Simulation summary

antifluorite Li2S in Fm-3m was studied in DFT-PBEsol, where its volume of the conventional unit cell (Z = 4) equals 180.9 Å³.

Sr8CaHg7S16 in P-1 was studied in HSEsol, where its volume of the conventional unit cell (Z = 1) equals 826.6 Å³ and its volume per atom equals 25.83 Å³.